Simulation summary

HfY₂Rb₃S₆ [C2/m, No. 12] by r2SCAN+rVV10 -> energy above the hull (EAH) 41 meV per atom, cohesive energy 5.02 eV atom⁻¹, DOS at EF 0.34 per eV per atom, band value of the electronic specific heat coefficient 9.6 mJ/(mol K²), mass density 4.37 g/cm^3, DFT+SOC formation energy -1.992 eV atom⁻¹
RuLaNaCsO₆ [F-43m, No. 216] by PBEsol+DMFT -> electronic specific heat coefficient Cel/T 23.22 mJ/(mol K²)
NbScSi₂O₈ [I-4m2, No. 119] by r2SCAN -> Cv(50 K) 12 J/(mol K), Cv(100 K) 60 J/(mol K), Cv(200 K) 145 J/(mol K), Cv(298 K) 197 J/(mol K), Cv(600 K) 262 J/(mol K), Cv(1000 K) 284 J/(mol K)
MoZnN₂ [P6₃/mmc, No. 194] by r2SCAN -> phonon entropy Sph(50 K) 3.2 J/(mol K), phonon entropy Sph(100 K) 15.6 J/(mol K), phonon entropy Sph(200 K) 44.8 J/(mol K), phonon entropy Sph(298 K) 71.2 J/(mol K), phonon entropy Sph(600 K) 130.0 J/(mol K), phonon entropy Sph(1000 K) 178.4 J/(mol K)